DFT results

According to r2SCAN, harmonic, at constant volume, ordered Ta₀.₅Nb₀.₅C [R3̄m] has a harmonic heat capacity at 298 K by r2SCAN of 36.8 J/(mol K).

According to r2SCAN, harmonic, at constant volume, double perovskite Ba₂YSbO₆ has a harmonic heat capacity at 298 K by r2SCAN of 204 J/(mol K).

According to r2SCAN, harmonic, at constant volume, Zr₃CuC [Cmcm] has a harmonic heat capacity at 298 K by r2SCAN of 110.0 J/(mol K).

At the r2SCAN+rVV10, harmonic, at constant volume level, La₃ZnSi₂ [Cmcm] (element: Zn) shows a harmonic heat capacity at 298 K by r2SCAN of 142.2 J/(mol K).

According to r2SCAN, harmonic, at constant volume, MgNiGe [Pnma] has a harmonic heat capacity at 298 K by r2SCAN of 69.6 J/(mol K).

According to r2SCAN, harmonic, at constant volume, Sc₂Ir₂GeSi [Pmc2₁] (element: Ge) has a harmonic heat capacity at 298 K by r2SCAN of 136.2 J/(mol K).

According to r2SCAN, harmonic, at constant volume, ZrSnO₄ [Pca2₁] has a harmonic heat capacity at 298 K by r2SCAN of 112.8 J/(mol K).

According to r2SCAN+rVV10, harmonic, at constant volume, Bi [I4̄3d] has a harmonic heat capacity at 298 K by r2SCAN of 24.8 J/(mol K). In the lab, Bi (R-3m) shows a heat capacity of 25.7 J/(mol K) (room temperature or 0-100 C mean).